Simulation summary

SnSiGe2O8 (P-1) by BLYP → unit cell volume 123.4 Å³, number of formula units Z 1, volume per atom 10.28 Å³